According to r2SCAN meta-GGA, a dilute Pd solute in ScRh6P4 in P-6 (remark: it replaces Rh) has an enthalpy of solution at saturation of 0.21 eV and a solute-induced volume change of 1.5 Å³ per solute atom.

At the r2SCAN meta-GGA level, a dilute Al solute in ScCo3C in Pm-3m (remark: it replaces Sc) shows an enthalpy of solution at saturation of 0.70 eV and a solute-induced volume change of -6.0 Å³ per solute atom.

According to r2SCAN meta-GGA, Cu at infinite dilution in B2 RuAl in Pm3̄m, cubic (remark: it replaces Ru) has an enthalpy of solution at saturation of 0.15 eV and a solute-induced volume change of -0.7 Å³ per solute atom.

At the r2SCAN meta-GGA level, Zr at infinite dilution in auricupride (Cu₃Au) (remark: it replaces Cu) shows an enthalpy of solution at saturation of 1.83 eV and a solute-induced volume change of 11.9 Å³ per solute atom.

At the r2SCAN meta-GGA level, Sn at infinite dilution in L12-ordered CoPt₃ (remark: it replaces Co) shows an enthalpy of solution at saturation of 0.46 eV and a solute-induced volume change of 7.8 Å³ per solute atom.

At the r2SCAN meta-GGA level, Zr at infinite dilution in tetragonal Mo₅Si₃ (remark: it replaces Mo) shows an enthalpy of solution at saturation of 0.67 eV and a solute-induced volume change of 6.2 Å³ per solute atom.

According to r2SCAN meta-GGA, dilute F replacing O in tetragonal RuO₂ in P4₂/mnm, tetragonal has an enthalpy of solution at saturation of 0.02 eV and a solute-induced volume change of 2.5 Å³ per solute atom.

According to r2SCAN meta-GGA, Bi at infinite dilution in tetragonal Ru₄Al₃B₂ in P4/mmm, tetragonal (remark: it replaces Al) has an enthalpy of solution at saturation of 2.51 eV and a solute-induced volume change of 9.9 Å³ per solute atom.

At the r2SCAN meta-GGA level, Si at infinite dilution in hexagonal TaB₂ (remark: it replaces B) shows an enthalpy of solution at saturation of 3.25 eV, a solute-induced volume change of 8.8 Å³ per solute atom and a vacancy–solute binding energy at the most strongly binding neighbor site of 1.21 eV.

At the r2SCAN meta-GGA level, Si at infinite dilution in cubic TaN (remark: it replaces Ta) shows an enthalpy of solution at saturation of 0.75 eV and a solute-induced volume change of -5.0 Å³ per solute atom.

According to r2SCAN meta-GGA, Ba at infinite dilution in monoclinic MgZr₅N₆ in C2/m, monoclinic (remark: it replaces Mg) has an enthalpy of solution at saturation of 3.79 eV and a solute-induced volume change of 18.3 Å³ per solute atom.

At the r2SCAN meta-GGA level, a dilute Sb solute in Ir3Si4 in Pnma (remark: it replaces Si) shows an enthalpy of solution at saturation of 1.36 eV and a solute-induced volume change of 9.6 Å³ per solute atom.